First-principles data

| Crystal | Space group | System | Functional | Result |
|---|---|---|---|---|
| AgAuSn | F-43m | - | DFT-PBEsol | minimum optical phonon frequency ω$_{min}$ at the Γ point (imaginary modes negative) 111.4 cm⁻¹ |
| zirconium titanium silicide (ZrTiSi) | I4/mmm, tetragonal | - | DFT (r2SCAN) | minimum optical phonon frequency ω$_{min}$ at the Γ point (imaginary modes negative) 143.0 cm⁻¹ |
| intermetallic MnFePdGa | F-43m, cubic | - | DFT-PBEsol | minimum optical phonon frequency ω$_{min}$ at the Γ point (imaginary modes negative) 190.2 cm⁻¹ |
| A15 PtTi$_3$ | - | +1.5% shear strain between [001] and [110] | DFT-PBEsol | minimum optical phonon frequency ω$_{min}$ at the Γ point (imaginary modes negative) 116.5 cm⁻¹ |
| ω-titanium | - | +1.5% uniaxial strain along [0001], other dimensions held | PET-MAD-S 1.6 (machine-learned potential) | minimum optical phonon frequency ω$_{min}$ at the Γ point (imaginary modes negative) 134.2 cm⁻¹ |
| CdHg$_4$Se$_3$Te$_2$ | Imm2, orthorhombic | +1.6% biaxial strain in the (001) plane | DFT (r2SCAN) | minimum optical phonon frequency ω$_{min}$ at the Γ point (imaginary modes negative) 15.11 cm⁻¹ |
| BSF | R3m | - | rev-vdW-DF2 | minimum optical phonon frequency ω$_{min}$ at the Γ point (imaginary modes negative) 240.9 cm⁻¹; κ$_L$,c(300 K) 2.418 W/m-K; orientation-averaged phonon thermal conductivity at 300 K for isotopically pure material 22.71 W/m-K |
| intermetallic Mo$_4$Fe | I4/m, tetragonal | - | MACE-MPA-0 (machine-learned potential) | minimum optical phonon frequency ω$_{min}$ at the Γ point (imaginary modes negative) 124.2 cm⁻¹ |
| rutile titanium dioxide | - | at 2.5 GPa | hybrid DFT (HSE06) | minimum optical phonon frequency ω$_{min}$ at the Γ point (imaginary modes negative) 91.73 cm⁻¹ |
| cubic perovskite BaMoO$_3$ | Pm-3m, cubic | -1% uniaxial strain along [111] | DFT (r2SCAN) | minimum optical phonon frequency ω$_{min}$ at the Γ point (imaginary modes negative) 143.1 cm⁻¹ |
| zirconium nickel copper silicide (ZrNiCuSi$_2$) | I-4m2, tetragonal | -1.2% uniaxial strain along [100] | DFT-PBEsol | minimum optical phonon frequency ω$_{min}$ at the Γ point (imaginary modes negative) 167.5 cm⁻¹ |
| MoPt | Pmma | -2.4% biaxial strain in the (010) plane | DFT (LDA) | minimum optical phonon frequency ω$_{min}$ at the Γ point (imaginary modes negative) 97.44 cm⁻¹ |
| CaFe2O4-type strontium indate | - | +1.2% uniaxial strain along [001] | DFT-PBEsol | minimum optical phonon frequency ω$_{min}$ at the Γ point (imaginary modes negative) 68.28 cm⁻¹; one-third of the trace of the high-frequency dielectric tensor 4.692; directionally averaged long-wavelength refractive index 2.166 |
| intermetallic Nb$_6$RuSn | Pm-3, cubic | - | PET-MAD-S 1.6 (machine-learned potential) | minimum optical phonon frequency ω$_{min}$ at the Γ point (imaginary modes negative) 86.07 cm⁻¹ |
| CaGe4O9 | C2 | -0.5% biaxial strain in the (010) plane | DFT-PBEsol | minimum optical phonon frequency ω$_{min}$ at the Γ point (imaginary modes negative) 95.22 cm⁻¹; one-third of the trace of the high-frequency dielectric tensor 3.587; directionally averaged long-wavelength refractive index 1.894 |
| barium indate | C2/m, monoclinic | - | DFT-PBEsol | minimum optical phonon frequency ω$_{min}$ at the Γ point (imaginary modes negative) 83.89 cm⁻¹; one-third of the trace of the high-frequency dielectric tensor 4.600; Tr(κ$_L$)/3 at 300 K 2.462 W/m-K; orientation-averaged phonon thermal conductivity at 300 K for isotopically pure material 2.463 W/m-K; directionally averaged long-wavelength refractive index 2.145 |